Simulation summary

sphalerite zinc telluride
functional: G0W0 from r2SCAN (with r2SCAN's spin-orbit coupling added)
computed G0W0+SOC direct–fundamental gap difference: 0.00 eV